First-principles data

- lanthanum iron oxide (LaFeO$_3$) (space group Imma): HISS (remark: other calculations of this phase find no net moment) magnetic moment per formula unit 5.0 μB
- Na2ZnSiTe4 (space group C2): r2SCAN+rVV10 M$_{tot}$ per f.u. 0.00 Bohr magnetons
- CoNbTe$_2$ (space group P2$_1$/c): r2SCAN+rVV10 M$_{tot}$ per f.u. 0.00 Bohr magnetons
- Pb$_3$O$_2$(TeO$_3$) (space group Cmc2$_1$): r2SCAN magnetic moment 0.00 μB/formula unit
- Heusler VMn$_2$Al (space group Fm$\bar{3}$m): r2SCAN+rVV10 (remark: doubtful) M$_{tot}$ per f.u. 3.84 Bohr magnetons
- LiUOsO$_6$ (space group R3): r2SCAN net moment 0.00 μB/formula unit
- CsBiF4 (space group Pnma): rev-vdW-DF2 magnetic moment 0.00 μB/formula unit
- TiFeSi$_2$ (space group Fm$\bar{3}$m): r2SCAN (remark: another spin order may be lower) net magnetic moment 2.57 μB/formula unit
- Ni$_8$Rh$_{15}$VO$_{32}$ (space group Cm): r2SCAN+U (remark: the magnetic order is undecided) total spin moment 6.00 μB per formula unit
- Na$_2$AcIrO$_6$ (space group P2$_1$/c): r2SCAN total spin moment 0.00 μB/formula unit
- Ho$_3$GaS$_6$ (space group Cmc2$_1$): r2SCAN (remark: 4f moments left out) total spin moment per formula unit 0.00 μB
- Ba$_2$MnSbSe$_5$ (space group Cmc2$_1$): r2SCAN+rVV10 total magnetic moment 4.00 μB per formula unit
- CoNiCu$_4$ (space group P4/mmm): optPBE-vdW (remark: another spin order may be lower) net magnetisation 1.60 μB per formula unit
- C11b FeAl$_2$: PBE M$_{tot}$ per f.u. 0.00 Bohr magnetons
- LaY$_{14}$Sc (space group P4/mmm): r2SCAN magnetic moment per formula unit 0.14 μB
- copper metastannate (CuSnO$_3$) (space group P$\bar{1}$): r2SCAN+rVV10 magnetic moment 0.00 μB/formula unit